First-principles data

We ran DFT-PBE on tetragonal Al2BiLaO6 [I-42m] and found that its cell volume V (20 atoms) is 221.6 Å³ and its volume per atom is 11.08 Å³.

When delta-Al3Pd2 [P-3m1] is calculated with DFT-PBEsol, the cell volume V (Z = 1) is 78.89 Å³ and the volume per atom is 15.78 Å³.

When tetragonal AsIn3Sb2 [P-4m2] is calculated with DFT-r2SCAN, the cell volume V is 395.4 Å³ and the number of atoms in the cell is 12.

We ran PET-OMat-S (machine-learned potential) on monoclinic Au2BaBi2Ca [C2/m] and found that its cell volume V (12 atoms) is 362.1 Å³.